First-principles data

crystal	space group	system	method	result
ordered BaSe0.2S0.6Te0.2	#8	-	PET-MAD-S 1.6 (machine-learned potential)	shear modulus (Hill average) 24.37 GPa; Young's modulus (Hill average) 60.79 GPa; Poisson's ratio (Hill average) 0.247; longitudinal speed of sound in a polycrystal 3.974 km/s; transverse speed of sound in a polycrystal 2.303 km/s; elastic Debye temperature 231.0 K
AlB3GaN5	#160	-	SevenNet-l3i5 (machine-learned potential)	shear modulus (Hill average) 123.8 GPa; Young's modulus (Hill average) 321.6 GPa; elastic constant C11 432.9 GPa; elastic constant C12 232.1 GPa; elastic constant C13 113.2 GPa; elastic constant C33 616.6 GPa
AlMo5W3	#44	-	EAM (force field)	shear modulus (Hill average) 110.6 GPa; Young's modulus (Hill average) 290.8 GPa; Poisson's ratio (Hill average) 0.314; longitudinal speed of sound in a polycrystal 5.778 km/s; transverse speed of sound in a polycrystal 3.006 km/s; elastic Debye temperature 397.9 K
AsBr2ClSr3	#123	-	MACE-MPA-0 (machine-learned potential)	shear modulus (Hill average) 19.65 GPa; Young's modulus (Hill average) 48.41 GPa; elastic constant C11 77.77 GPa; elastic constant C12 7.62 GPa; elastic constant C13 6.57 GPa; elastic constant C33 73.40 GPa
N7Ti2W3Zr2	#160	-	PET-OMat-S (machine-learned potential)	shear modulus (Hill average) 102.6 GPa; Young's modulus (Hill average) 274.9 GPa; elastic constant C11 396.8 GPa; elastic constant C12 193.3 GPa; elastic constant C13 254.1 GPa; elastic constant C33 376.6 GPa
Cd3Mg2O6Zn	#5	-	PBEsol	shear modulus (Hill average) 21.45 GPa; Young's modulus (Hill average) 59.64 GPa; highest zone-centre vibration of the computed cell 625.3 cm⁻¹; energy of mixing from Mg5ZnO6 and Cd5ZnO6 in the P-4m2 structure 2.025 meV/atom; Poisson's ratio (Hill average) 0.390; longitudinal speed of sound in a polycrystal 5.161 km/s
F6LiTc	#225	-	SevenNet-0 (machine-learned potential)	shear modulus (Hill average) 6.08 GPa; Young's modulus (Hill average) 17.01 GPa; elastic constant C11 30.04 GPa; elastic constant C12 27.22 GPa; elastic constant C44 14.20 GPa; Poisson's ratio (Hill average) 0.399
MoTa4	#166	-	EAM (force field)	shear modulus (Hill average) 77.66 GPa; Young's modulus (Hill average) 206.6 GPa; elastic constant C11 314.7 GPa; elastic constant C12 153.7 GPa; elastic constant C13 140.0 GPa; elastic constant C33 330.7 GPa
CoCr6Nb2NiZr2	#10	-	MACE-MPA-0 (machine-learned potential)	shear modulus (Hill average) 66.11 GPa; Young's modulus (Hill average) 177.8 GPa; Poisson's ratio (Hill average) 0.345; longitudinal speed of sound in a polycrystal 6.023 km/s; transverse speed of sound in a polycrystal 2.930 km/s; elastic Debye temperature 403.4 K
CdAl2O4	P-42m	on the lattice of CdGa2O4	MACE-MPA-0 (machine-learned potential)	shear modulus (Hill average) 46.32 GPa; Young's modulus (Hill average) 116.0 GPa; elastic constant C11 118.8 GPa; elastic constant C12 67.88 GPa; elastic constant C13 48.57 GPa; elastic constant C33 135.2 GPa
Ni3Sr2	#71	-	PET-OMat-S (machine-learned potential)	shear modulus (Hill average) 26.00 GPa; Young's modulus (Hill average) 66.67 GPa; Poisson's ratio (Hill average) 0.282; longitudinal speed of sound in a polycrystal 3.883 km/s; transverse speed of sound in a polycrystal 2.139 km/s; elastic Debye temperature 259.2 K
AuGaS2	#84	-	PBEsol	shear modulus (Hill average) 5.43 GPa; Young's modulus (Hill average) 13.32 GPa; elastic constant C11 12.28 GPa; elastic constant C12 -2.87 GPa; elastic constant C13 6.22 GPa
N4Sc2SnZn	#82	-	MACE-MPA-0 (machine-learned potential)	shear modulus (Hill average) 41.60 GPa; Young's modulus (Hill average) 112.3 GPa; elastic constant C11 153.5 GPa; elastic constant C12 102.4 GPa; elastic constant C13 109.7 GPa; elastic constant C33 182.2 GPa
AgAlCo	#156	-	EAM (force field)	shear modulus (Hill average) 40.47 GPa; Young's modulus (Hill average) 108.3 GPa; elastic constant C11 190.5 GPa; elastic constant C12 92.57 GPa; elastic constant C13 75.04 GPa; elastic constant C33 150.1 GPa
ordered PtSe0.75S0.25	#121	-	SG4	shear modulus (Hill average) 23.26 GPa; Young's modulus (Hill average) 65.74 GPa; highest zone-centre vibration of the computed cell 384.5 cm⁻¹; energy of mixing from PtS and PtSe in the P42/mmc structure 14.91 meV/atom; Poisson's ratio (Hill average) 0.413
ordered Mg0.25Cd0.75S0.5Se0.5	#6	-	SevenNet-0+D3(BJ) (machine-learned potential)	shear modulus (Hill average) 7.83 GPa; Young's modulus (Hill average) 22.33 GPa; Poisson's ratio (Hill average) 0.427; longitudinal speed of sound in a polycrystal 3.638 km/s; transverse speed of sound in a polycrystal 1.301 km/s; elastic Debye temperature 148.2 K
GeMo3Nb3Si	#146	-	PET-OMAD-S (machine-learned potential)	shear modulus (Hill average) 97.07 GPa; Young's modulus (Hill average) 250.2 GPa; elastic constant C11 323.7 GPa; elastic constant C12 129.8 GPa; elastic constant C13 140.1 GPa; elastic constant C33 311.5 GPa
AsC2PTi4	#187	-	PET-OMAD-S (machine-learned potential)	shear modulus (Hill average) 107.8 GPa; Young's modulus (Hill average) 268.9 GPa; elastic constant C11 269.6 GPa; elastic constant C12 111.1 GPa; elastic constant C13 131.6 GPa; elastic constant C33 319.6 GPa
AlCCoNi2	#123	-	PET-OMat-S (machine-learned potential)	shear modulus (Hill average) 71.75 GPa; Young's modulus (Hill average) 193.3 GPa; elastic constant C11 375.1 GPa; elastic constant C12 124.5 GPa; elastic constant C13 121.8 GPa; elastic constant C33 412.5 GPa
Mg4PdTl	#97	-	PET-OMat-S (machine-learned potential)	shear modulus (Hill average) 12.69 GPa; Young's modulus (Hill average) 35.24 GPa; elastic constant C11 59.63 GPa; elastic constant C12 55.00 GPa; elastic constant C13 36.08 GPa; elastic constant C33 104.9 GPa
Cr5Ti3	#229	-	PET-OMat-S (machine-learned potential)	shear modulus (Hill average) 32.68 GPa; Young's modulus (Hill average) 88.70 GPa; elastic constant C11 183.0 GPa; elastic constant C12 63.60 GPa; elastic constant C44 21.32 GPa; Poisson's ratio (Hill average) 0.357
MoSi2C3	P63mc	-	MACE-MPA-0 (machine-learned potential)	shear modulus (Hill average) 104.5 GPa; Young's modulus (Hill average) 262.5 GPa; elastic constant C11 327.2 GPa; elastic constant C12 87.37 GPa; elastic constant C13 110.5 GPa; elastic constant C33 349.1 GPa
PbPdTi6	#200	-	PBEsol	shear modulus (Hill average) 62.40 GPa; Young's modulus (Hill average) 161.8 GPa; elastic constant C11 236.7 GPa; elastic constant C12 80.37 GPa; elastic constant C44 53.65 GPa; Poisson's ratio (Hill average) 0.296
Mg2AuN	R3m	-	PET-OMAD-S (machine-learned potential)	shear modulus (Hill average) 44.99 GPa; Young's modulus (Hill average) 116.2 GPa; elastic constant C11 169.5 GPa; elastic constant C12 57.26 GPa; elastic constant C13 60.21 GPa; elastic constant C33 145.5 GPa